First-principles data

[r2SCAN + spin-orbit coupling] triclinic C₁₂H₁₄MnN₄O₁₄ in P1̄: magnetic anisotropy constant = 0.026 MJ/m³, magnetic anisotropy energy = 0.067 meV per magnetic atom, spin magnetisation = 0.14 T